Simulation summary

| Crystal | Space group | Case | Method | Remark | Result | experiment |
|---|---|---|---|---|---|---|
| La3YO6 | Ia-3 | at 300 K | r²SCAN | - | percentage ratio of third-order to harmonic forces under classical thermal sampling 15; % of heat-carrying phonon scattering from 4ph processes 3; 100 × κC/(κP + κC) 10 | - |
| Tl₃AmS₃ | P2₁/m | - | r²SCAN+rVV10 | - | cell volume per atom 29.1 A^3/atom | - |
| AgGaTeS | Cc | - | HSE | - | calculated energy band gap 1.63 eV | - |
| ordered Ba₀.₅Ca₀.₅HfO₃ | I4mm | - | r²SCAN | - | ΔEf -3.58 eV atom⁻¹ | - |
| mullite-type Bi₂Al₄O₉ | - | - | r²SCAN | - | hole Fröhlich mass 2.3 mₑ; Frohlich mass (electron) 0.61 mₑ | - |
| lanthanum aluminate | R3̄c | vacancy-mediated sulfur diffusion on the oxygen sublattice, rhombohedral, charge state +2 | HSE | - | E_mig for 3D diffusion 1.13 eV; peak energy of the highest guest-atom jump 1.13 eV | - |
| C₆H₇ClO₃ | Pnma | - | r²SCAN+rVV10 | - | 3p orbital population per Cl atom (occupied states) 5.7; DOS-weighted average of E − E_VBM over occupied Cl 3p states -0.87 eV | - |
| CaP₄ | P2₁/c | (010) slab, 7.7 Å thin film | LDA | doubtful: it includes the strain energy of another functional's geometry | surface energy γ 0.96 J/m^2 | - |
| YScGe₂O₇ | C2 | - | r²SCAN | - | NLO coefficient d_powder 0.81 pm/V; maximum SHG coefficient d for parallel pump and harmonic polarizations 1.42 pm/V; Miller's ratio 0.054 pm/V | - |
| ordered Rb₁.₅Na₀.₅PdAs | Pm | - | HSE | - | max abs(m) in As atomic spheres 0.14 μ_B; max abs(m) in Pd atomic spheres 0.13 μ_B | - |
| strontium indate | Fd3̄m | - | HSE | - | electronic dielectric constant 3.58; optical refractive index 1.89; birefringence Δn 0.000; sub-bandgap reflectance 0.095; optical polarizability 11.7 Å³ per formula unit | - |
| Si₃BN₅ | P6̄ | - | r²SCAN | - | mass density 3.16 g/cm^3; energy above the lowest-energy combination of other phases 133 meV per atom; cohesive energy 6.07 eV atom⁻¹ | - |
| VFe5Pt6 | Cmmm | - | r²SCAN | - | plasma energy 4.87 eV; rms Fermi velocity ⟨v_F²⟩^(1/2) 4.94 ×10⁵ m/s; product of resistivity and mean free path 12.0 ×10⁻¹⁶ Ω m²; lowest free-carrier plasma energy 4.52 eV; maximum Drude plasma frequency 5.23 eV; resistivity scaling figure of merit ρλ for the best axis 9.80 ×10⁻¹⁶ Ω m² | - |
| β-BaZrP₂O₈ | - | - | HSE | doubtful: two programs disagree under PBEsol | average Zr-site bond length (6 nearest neighbors) 2.060 Å | - |
| ordered Hf₀.₅Zr₀.₅O₂ | I4̄m2 | -0.75% biaxial strain parallel to (001) | GGA-PBEsol | - | strain energy per atom 1.452 meV per atom; mean in-plane stress σ∥ (positive = tensile) -2.064 GPa | - |
| Mg₂Pd₄AuBi | R3̄m | - | r²SCAN | - | calculated energy band gap 0.00 eV | - |
| K₂CdPb | Cmcm | 300 K | r²SCAN | - | median mean free path of heat carriers 17 nm; median vg of heat-carrying phonons 1.2 km s⁻¹; median τ of heat-carrying phonons 11 ps | - |
| LuAP | Imma | negative charge carriers (e⁻) | r²SCAN + SOC | - | S at carrier concentration 1e+18 cm⁻³ and T = 300 K -452 uV/K; S at carrier concentration 1e+19 cm⁻³ and T = 300 K -258 uV/K; S at carrier concentration 1e+20 cm⁻³ and T = 300 K -96 uV/K; S at carrier concentration 1e+21 cm⁻³ and T = 300 K -24 uV/K | - |
| RhSnTe | P2₁/c | - | HSE06 + SOC | - | undoped electrical conductivity over relaxation time at 300 K 0.00011 ×10¹⁸ per Ω m s; undoped electrical conductivity over relaxation time at 600 K 0.054 ×10¹⁸ per Ω m s; undoped electrical conductivity over relaxation time at 900 K 0.62 ×10¹⁸ per Ω m s | - |
| wurtzite gallium arsenide | P6₃mc | - | r²SCAN | - | hole effective mass (harmonic mean over directions) 0.142 mₑ | GaAs (zincblende, F-43m): hole mass 0.48 m_e (298 K) |
| Ag₂ScCl₇ | C2/m | - | r²SCAN+rVV10 | - | ΔEf -1.32 eV atom⁻¹ | - |
| LiBaAs | P6̄m2 | 600 K | r²SCAN+rVV10 | - | a-axis phonon thermal conductivity κph 1.7 W m⁻¹ K⁻¹; κL,b 1.7 W m⁻¹ K⁻¹; lattice thermal conductivity along the c axis 1.9 W m⁻¹ K⁻¹ | - |
| Sc₂Fe₂Ge₂C | C2/m | - | r²SCAN | - | Vzz(Sc) 1.37 ×10²¹ V/m²; EFG asymmetry parameter η at the Sc site 0.93; abs(CQ) for Sc 7.31 MHz; highest nuclear quadrupole resonance frequency of scandium 1.42 MHz; Vzz(Fe) -5.26 ×10²¹ V/m²; EFG asymmetry parameter η at the Fe site 0.38 | - |
| HgZn(SCN)4 | I-4 | - | r²SCAN | - | elastic stiffness constant C11 28.2 GPa; elastic stiffness constant C12 6.1 GPa; elastic stiffness constant C13 6.7 GPa; elastic stiffness constant C33 6.2 GPa; elastic stiffness constant C44 4.7 GPa; elastic stiffness constant C66 2.7 GPa | - |
| niobium oxyphosphate | P4/n | 300 K | r²SCAN | - | wavenumber below which vibrational modes carry 50% of the heat current 92 cm⁻¹; wavenumber below which vibrational modes carry 90% of the heat current 352 cm⁻¹ | - |
| 3R-niobium diselenide | - | - | r²SCAN+rVV10 | - | exfoliation energy per unit area 22.34 meV/Å² | - |
| lead pyrovanadate | C2/m | (010) slab | r²SCAN | - | surface ionisation energy 5.87 eV | - |
| francisite-type BiCu₃O₂(SeO₃)₂I | - | - | r²SCAN + SOC | - | I orbital moment for magnetization along the c axis 0.011 μ_B; orbital moment μL of I for b-axis magnetisation 0.009 μ_B | - |
| Mn₂Fe₃Sb(PO₄)₆ | R3 | - | r²SCAN+U | - | normalized volume derivative of the magnetic moment, (V/M)(dM/dV) 0.07; B 138 GPa | - |
| Sc₅Ge₄ | Pnma | 600 K | r²SCAN | - | phonon frequency at 50% of cumulative κ_lat (grain size 100 nm) 62 cm⁻¹; phonon frequency at 90% of cumulative κ_lat (grain size 100 nm) 145 cm⁻¹ | - |
| olivine-type Mg₂GeSe₄ | - | F_Se, on the 8d position, fractional coordinates 0.17, 0.52, 0.25 | HSE | further charges may be stable | (+1/-1) transition level above the valence band 1.40 eV; (+1/-1) transition level below the conduction band 1.02 eV | - |
| VFeCoRu | Pmmm | - | r²SCAN | - | mean atoms-in-molecules (AIM) basin volume for V 9.5 Å³; mean atoms-in-molecules (AIM) basin volume for Fe 10.9 Å³; mean atoms-in-molecules (AIM) basin volume for Co 12.8 Å³; mean atoms-in-molecules (AIM) basin volume for Ru 17.1 Å³ | - |